| Compound | Symmetry | System | Method | E_surf [J/m2] |
|---|---|---|---|---|
| Ti6In2O(10-10) | P-3m1 | 15.2 Å thick layer | r2SCAN meta-GGA | 1.75 |